compound & symmetry & case & functional & remark & theoretical VBM–CBM gap [eV] & measured \\
\hline
Chevrel-phase Mo3S4 & - & - & HSEsol & - & 0.0 & band gap 0 eV (Mo6PbS8 type, a metal, no gap) \\
RaPbI4 & C2/m & - & HSE06 & - & 3.3 & - \\
Na4BaP2 & R-3m & - & r²SCAN+SOC & - & 1.4 & - \\
TiPtS4 & P2/m & - & r²SCAN+rVV10 & - & 0.6 & - \\
ZnSe2O5 & Pbcn & - & HSE06 & - & 4.4 & - \\
CsCrH4 & C2/m & - & HSE06 & - & 2.6 & - \\
Zr3GeN & Cmcm & - & PBEsol & - & 0.0 & - \\
Ti2Mo2SSe7 & P3m1 & - & rev-vdW-DF2 & - & 0.0 & - \\
W2TiMoTe8 & P-6m2 & -0.75% uniaxial strain along [11-20] & HISS & doubtful & 0.2 & - \\
CaMg9Si10As20 & P21 & - & HSE06 & - & 2.1 & - \\
CsInBr2 & R-3m & (0001) plane strained biaxially by +0.75% & HSE06 & - & 3.4 & - \\
HfFeNi4 & F-43m & - & r2SCAN & - & 0.0 & - \\
NaGaGeBrCl5 & P1 & - & HSE06 & - & 3.4 & - \\
SrSbO2Cl(100) & Cmcm & film 11.3 angstroms in thickness & HSE12 & - & 3.2 & - \\
Gd0.75In1.25O3 & Ia-3 & random alloy & HSE06 & - & 3.4 & - \\
BaCoSn3 & I4mm & +3.6% shear strain between [110] and [001] & HSE06 & - & 0.0 & - \\